* Na$_3$LaBi$_2$ (I-42d): r²SCAN+rVV10 unit cell volume 857.8 Å³, number of atoms in the cell 24, volume per atom 35.74 Å³
* PdBi2S6 (C2/m): LDA unit cell volume 408.4 Å³, number of formula units Z 2
* potassium fluoride (P6$_3$/mmc): r2SCAN volume of the conventional unit cell 91.81 Å³, number of atoms in the cell 4
* AgZrF6 (P-1): r2SCAN cell volume (Z = 1) 123.8 Å³
* TaCuGa (I4/mmm): r2SCAN unit cell volume (12 atoms) 175.4 Å³
* BaIrGaO6 (P312): r2SCAN unit cell volume 132.2 Å³, number of atoms in the cell 9, volume per atom 14.68 Å³
* LaPt$_2$Au$_2$ (Immm): MS-B86bl conventional cell volume 200.5 Å³, number of atoms in the cell 10
* FeNi$_2$Bi (C2/m): r²SCAN+rVV10 cell volume V (160 atoms) 2718 Å³, volume per atom 16.99 Å³
* zinc-blende ScN (F-43m): HSE06 unit cell volume (8 atoms) 115.0 Å³
* Zr2NiP2 (P63/mmc): r²SCAN+rVV10 cell volume (10 atoms) 159.4 Å³
* LaCu2SbAs (P4/nmm): r2SCAN conventional cell volume 202.7 Å³, number of atoms in the cell 10
* CdHg2S3 (Cmc21): Stillinger-Weber (force field) unit cell volume (24 atoms) 600.8 Å³, volume per atom 25.03 Å³